Computed values

Crystal  Space group  Functional  Unit cell volume [Å³]  Number of formula units Z  Volume per atom [Å³]
tetragonal Cs1 K1 N4 V2  I-4m2, No. 119  PBEsol  279.1  2  17.44